DFT results

Compound	Space group	Theory	Mean Fermi speed [10⁵ m/s]	Hill shear modulus [GPa]	Aggregate Young's modulus Y (VRH) [GPa]	Elastic stiffness coefficient c11 [GPa]	Elastic stiffness coefficient c12 [GPa]	Elastic stiffness coefficient c13 [GPa]
ScLa2Y	I-4m2	DFT-PBEsol	2.658	14.18	37.52	40.71	34.59	28.69